| Compound | Symmetry | System | Method | Result |
|---|---|---|---|---|
| SrPt3Ge2 | #191 | - | r²SCAN | L* value 80; a* value 0.00; CIE 1976 b* coordinate 13; chroma (C*_ab) 13 |
| MoSi2(001) (I4/mmm) on top of CaIr2P2(10-10) (P3221) | - | - | r2SCAN+rVV10 | shortest nearest-neighbor distance across the interface 2.24 angstrom; interfacial dipole 1.18 eV |
| NaCuMnTeSe | P3m1 | 1 + 1 superlattice | GGA-PBEsol | heat of formation -0.40 eV atom⁻¹ |
| KC6O3NH2Cl2 | #2 | - | r2SCAN+rVV10 | magnitude of the N quadrupole coupling constant 1.03 MHz; highest nuclear quadrupole resonance frequency of nitrogen 1.02 MHz |
| Lu2CAt2 | P-3m1 | at 600 K | r2SCAN+rVV10 | κ_lat 1.6 W m-1 K-1; lattice thermal conductivity without isotope scattering 1.6 W m-1 K-1; polycrystalline lattice thermal conductivity (100 nm grain size) 1.3 W m-1 K-1; lattice thermal diffusivity α_L 1.1 mm²/s; ρc_v 1.53 MJ/(m³ K); heat-capacity-weighted anharmonic linewidth-to-frequency ratio in percent 6.1 |
| Sc4V23GaGe24 | #5 | (110) surface plane | r²SCAN | surface formation energy 1.72 J/m2 |
| NaCe3GeS7 | #173 | at 600 K | r²SCAN | percentage ratio of third-order to harmonic forces under classical thermal sampling 25; percent of heat-carrying phonon scattering due to four-phonon processes 8; coherences' conductivity κ_C as a percentage of total lattice thermal conductivity 25 |
| RbNa2SbBr6 | #146 | - | r2SCAN shifted to the HSE06 gap + spin-orbit coupling | photon energy at which the direct absorption coefficient reaches 1 μm⁻¹ 3.66 eV; theoretical optical absorption onset relative to E_g 0.02 eV; photon energy at which the direct absorption coefficient reaches 10 μm⁻¹ 3.66 eV; α_dir(589 nm) 0.00 per μm; η_max of an ideal 0.5 μm thick solar cell (direct transitions only) 0.7 % |
| Ba3Ta2O3S4 | P63 | - | r²SCAN | a 10.58 angstrom; c 5.779 angstrom; crystallographic density D_x 5.636 g/cm³; avg. NN distance r_NN 2.322 angstrom |
| Ti4CoRh3 | #123 | - | r²SCAN | distance between the nearest titanium and cobalt atoms 2.58 angstrom; distance between the nearest titanium and rhodium atoms 2.66 angstrom |
| Al5N4 | #166 | - | r2SCAN+D3(BJ)-ATM | DOS within ~0.2 eV of E_F 0.039 states/eV per atom |
| VW2Al | #40 | (100) surface plane, terminated by half a plane of W, with VWAl beneath | r²SCAN | vacuum work function 4.10 eV |
| Rb2GeCl5F | #107 | - | r2SCAN+rVV10 | mean Bader basin volume V_Bader of Rb 26.9 Å3; mean Bader basin volume V_Bader of Ge 8.1 Å3; mean Bader basin volume V_Bader of Cl 29.4 Å3; mean Bader basin volume V_Bader of F 18.3 Å3 |
| Ca3BN3 | #176 | - | HSE | theoretical smallest direct band-gap energy E_g,dir 2.31 eV; crystallographic density D_x 2.91 g/cm³; signed distance to the hull of all other phases (positive above) 64 meV atom⁻¹ |
| Heusler MgPd2In | - | on the lattice of TiPd2In | HISS | theoretical energy band gap 0.00 eV |
| Cs2TlRhF6 | #225 | - | GGA-PBEsol | heat of formation -2.13 eV atom⁻¹ |